Computed values

1. defect chalcopyrite In2Te4Zn: PBE+D3 volume of the conventional unit cell (Z = 2) 472.1 Å³
2. paraguanajuatite (Bi2Se3): PBEsol+D3 cell volume (hexagonal axes) 406.1 Å³, number of atoms in the cell 15, volume per atom 27.08 Å³
3. RbSb in P212121: GGA-PBE unit cell volume 719.4 Å³, number of formula units Z 8
4. Ag2S12W5 in P2: r²SCAN+rVV10 unit cell volume (19 atoms) 417.1 Å³
5. CsLaO4Si in P2_1/c: r2SCAN meta-GGA unit-cell volume 448.6 Å³, number of formula units Z 4
6. Cr7Cs24MoO28 in P1: r²SCAN+U unit-cell volume (Z = 1) 1417 Å³
7. Co8N in Fm-3m: r2SCAN meta-GGA unit cell volume (36 atoms) 368.6 Å³
8. cubic CdS in F-43m: PET-OMAD-S (machine-learned potential) unit cell volume 197.9 Å³, number of formula units Z 4, volume per atom 24.74 Å³
9. F6HfHg3Se2 in P-3m1: r2SCAN meta-GGA unit cell volume (12 atoms) 232.1 Å³, volume per atom 19.34 Å³
10. As6KRbSi6 in Cm: r²SCAN+rVV10 unit cell volume 727.2 Å³, number of formula units Z 2
11. Mn2Pt3Sb3Ti in Cc: r2SCAN meta-GGA unit cell volume (36 atoms) 723.2 Å³
12. GeMnY in Pnma: r2SCAN meta-GGA unit cell volume (12 atoms) 240.2 Å³